At the HSE06 level, the (100) face of sodium strontium cobalt oxide Na<sub>2</sub>SrCoO<sub>4</sub> (space group I-4, tetragonal) (d<sub>slab</sub> = 5.7 Å) shows a surface electron affinity of 3.46 eV.
According to HSE06, the (100) face of gadolinium phosphide GdP<sub>5</sub> (space group P2<sub>1</sub>/m, monoclinic) (top layer half a layer of Gd, then 3 P, 2 P, 2 P, 3 P, 2 Gd and 3 P, from the bulk band edges) has a surface electron affinity of 3.92 eV.